DFT results

crystal; space group; theory; result
IrI2Br2; P-1, No. 2; r2SCAN+rVV10; "unit cell volume 1922 Å³; number of formula units Z 12"
HgRbCl3; P4/mbm, No. 127; r²SCAN; "unit cell volume (Z = 2) 289.1 Å³; volume per atom 28.91 Å³"
Nb2PbBaO6; P4/mmm, No. 123; GGA-PBEsol; unit cell volume (Z = 1) 133.3 Å³
ZnCuTe2; I-42d, No. 122; GGA-PBE; "unit cell volume (16 atoms) 439.5 Å³; volume per atom 27.47 Å³"
ScLa2Ge2; Immm, No. 71; r2SCAN+SOC; unit cell volume (10 atoms) 264.6 Å³
GaCu4La; Cmmm, No. 65; r²SCAN; "unit cell volume 193.3 Å³; number of atoms in the cell 12; volume per atom 16.11 Å³"
Ti4V2PdAu; Pm; GGA-PBEsol; "unit cell volume 120.1 Å³; number of atoms in the cell 8"
KPtCl6; C2/c; r2SCAN+rVV10; "unit cell volume (32 atoms) 759.4 Å³; volume per atom 23.73 Å³"
AlLaO3; Imma, No. 74; PET-MAD-S 1.6+D3(BJ) (machine-learned potential); "unit cell volume 213.6 Å³; number of atoms in the cell 20"
Ga4Pd4Nb3Zr; Cm, No. 8; GGA-PBEsol; "unit cell volume (24 atoms) 372.5 Å³; volume per atom 15.52 Å³"
HgCd3SeTe3; Amm2, No. 38; r²SCAN; "unit cell volume 442.6 Å³; number of formula units Z 2"
ZrLi4S4; I-42m, No. 121; PBEsol+SOC; unit cell volume (18 atoms) 386.1 Å³
InAl3N2As2; Cm; HSEsol; "unit cell volume 261.4 Å³; number of formula units Z 2"
Rh8Mo; P-6m2, No. 187; r²SCAN; "unit cell volume 249.7 Å³; number of formula units Z 2"
V4Pu3SrO16; P-4m2, No. 115; r2SCAN+U; unit cell volume (24 atoms) 344.4 Å³
NiAs-type AlAs; P63/mmc; sX-LDA; "unit cell volume 69.04 Å³; number of atoms in the cell 4; volume per atom 17.26 Å³"
RbSb2S4; P-1, No. 2; GGA-PBE; unit cell volume (14 atoms) 418.2 Å³
SnZrS2Se2; C2/m, No. 12; r2SCAN+D3(BJ); unit cell volume (Z = 2) 297.6 Å³
Sc3Zr4Tc16Zn; P3m1; r²SCAN; "unit cell volume (24 atoms) 397.4 Å³; volume per atom 16.56 Å³"
UNa2Se3; C2/m, No. 12; r2SCAN+rVV10; "unit cell volume 616.6 Å³; number of atoms in the cell 24"
InHfTaC; P-6m2, No. 187; MS0; "unit cell volume 128.8 Å³; number of formula units Z 2"
Pd5ZrSi; P4/mmm, No. 123; r²SCAN; "unit cell volume (Z = 1) 109.7 Å³; volume per atom 15.67 Å³"
Ca3CoScO6; R-3c; r²SCAN; "unit cell volume (hexagonal axes) 759.7 Å³; number of atoms in the cell 66"
Zn2Ag3Ca; P6/mmm, No. 191; PET-OMat-S (machine-learned potential); "unit cell volume 121.2 Å³; number of formula units Z 1"
AuSn3N; Pm-3m, No. 221; optB86b-vdW; "unit cell volume 104.9 Å³; number of atoms in the cell 5"
YSi3; Cmcm, No. 63; PET-OMAD-S (machine-learned potential); "unit cell volume 294.5 Å³; number of formula units Z 4; volume per atom 18.41 Å³"
ScTaAl4; F-43m; PET-MAD-S 1.6 (machine-learned potential); unit cell volume (Z = 4) 393.7 Å³
Ni2TiSb; Fm-3m, No. 225; DFT-LDA; "unit cell volume 215.5 Å³; number of atoms in the cell 16"
AlTi3C; Pm-3m, No. 221; LAK; unit cell volume (Z = 1) 74.06 Å³
MoSeTe; P-3m1; optB88-vdW; unit cell volume (6 atoms) 146.0 Å³
Si2GeC; P-4m2, No. 115; GGA-PBEsol; "unit cell volume 60.09 Å³; number of formula units Z 1"
Li2LaCd; Fm-3m; r²SCAN; "unit cell volume 372.6 Å³; number of formula units Z 4"